Calculated properties

At the HSE level, a native mercury interstitial in HgMgO2 (R-3m) shows a transition level above valence band (+2/+1) of 2.09 eV, a transition level below conduction band (+2/+1) of 1.13 eV, a transition level above valence band (+1/0) of 2.45 eV, a transition level below conduction band (+1/0) of 0.77 eV, a transition level above valence band (0/-1) of 2.79 eV and a transition level below conduction band (0/-1) of 0.42 eV.
At the DD-RSH-CAM level, an oxygen monovacancy in Y2(CO3)3 (yttrium(III) carbonate) (I2_13) shows a transition level above valence band (-1/-2) of 9.18 eV and a transition level below conduction band (-1/-2) of 1.28 eV.
According to HSE, substitutional magnesium on the praseodymium site in B2MoO9Pr2 (P-1) (lattice site 2i, frac. coords [0.13, 0.42, 0.31]) (remark: 4f levels left out) has a transition level above valence band (0/-1) of 0.85 eV and a transition level below conduction band (0/-1) of 3.88 eV.
At the r²SCAN level, substitutional arsenic on the tellurium site in a-O-Te (33.3 at.% Te, balance O) (⟨…⟩ over sites) (remark: the same calculation in HSE06 failed its lab check; a learned potential made the glass) shows a transition level above valence band (+1/0) of 1.86 eV, a transition level above valence band (0/-1) of 0.39 eV and a transition level above valence band (+1/-1) of 1.12 eV.
According to HSE, interstitial H in Bi3Ga5O12 (Ia-3d) has a transition level above valence band (+1/-1) of 3.30 eV and a transition level below conduction band (+1/-1) of 1.11 eV.
According to HSE, substitutional gold on the aluminum site in a-O-Al (40 at.% Al, balance O) (⟨…⟩ over sites) (remark: this method failed its lab check; a learned potential made the glass; the carrier often lies away from the defect) has a transition level above valence band (+1/0) of 0.78 eV and a transition level below conduction band (+1/0) of 4.68 eV.
At the r²SCAN level, substitutional tantalum on the aluminum site in a-Al-N (50 at.% N, balance Al) (⟨…⟩ over sites) (remark: the same calculation in HSE06 failed its lab check in oxides; a learned potential made the glass) shows a transition level above valence band (+2/+1) of 1.52 eV, a transition level above valence band (+1/0) of 1.95 eV, a transition level above valence band (0/-1) of 2.63 eV and a transition level above valence band (+2/0) of 1.74 eV.
At the DD-RSH-CAM level, bismuth on the indium site in Ba2BiInS5 (Cmc2_1) (remark: further charges may be stable) shows a transition level above valence band (+1/0) of 0.49 eV and a transition level below conduction band (+1/0) of 2.12 eV.
According to HSE, a tin monovacancy in CaCdSe4Sn2 (P2/m) (1f site at (0, 0.5, 0.5)) has a transition level above valence band (0/-1) of 0.00 eV, a transition level below conduction band (0/-1) of 0.27 eV, a transition level above valence band (-1/-2) of 0.00 eV and a transition level below conduction band (-1/-2) of 0.27 eV.
According to r²SCAN with HSE06 band edges, substitutional bromine on the selenium site in orthorhombic iron diselenide has a transition level above valence band (+1/0) of 0.86 eV, a transition level below conduction band (+1/0) of 0.73 eV, a transition level above valence band (0/-1) of 1.32 eV and a transition level below conduction band (0/-1) of 0.27 eV.
According to DD-RSH-CAM, a magnesium monovacancy in Mg2S4SeZn3 (I-4m2) (remark: further charges may be stable) has a transition level above valence band (+4/+3) of 0.27 eV, a transition level below conduction band (+4/+3) of 3.99 eV, a transition level above valence band (+3/+2) of 0.49 eV, a transition level below conduction band (+3/+2) of 3.77 eV, a transition level above valence band (+2/0) of 1.11 eV and a transition level below conduction band (+2/0) of 3.14 eV.
According to DD-RSH-CAM, substitutional nitrogen on the sulfur site in CuHfS4Sc (Imma) (Wyckoff position 8h (0, 0.01, 0.25)) has a transition level above valence band (0/-1) of 0.01 eV and a transition level below conduction band (0/-1) of 1.18 eV.
According to HSE, yttrium on the indium site in InMgS4Y (Imma) (remark: further charges may be stable) has a transition level above valence band (+2/0) of 0.05 eV and a transition level below conduction band (+2/0) of 1.67 eV.
At the r²SCAN with HSE06 band edges level, F on S's site in CoSbS3 (Pnma) (site 4c at 0.28 0.25 0.21) shows a transition level above valence band (+1/0) of 0.60 eV, a transition level below conduction band (+1/0) of 0.45 eV, a transition level above valence band (0/-1) of 0.62 eV and a transition level below conduction band (0/-1) of 0.43 eV.
At the r²SCAN with HSE06 band edges level, substitutional indium on the cadmium site in AsCdGeP (Cc) (remark: further charges may be stable) shows a transition level above valence band (+1/0) of 1.02 eV and a transition level below conduction band (+1/0) of 0.01 eV.
At the r²SCAN+rVV10 with HSE06 band edges level, substitutional carbon on the phosphorus site in AsBaCaMgP (Cmc2_1) shows a transition level above valence band (0/-1) of 0.65 eV and a transition level below conduction band (0/-1) of 0.67 eV.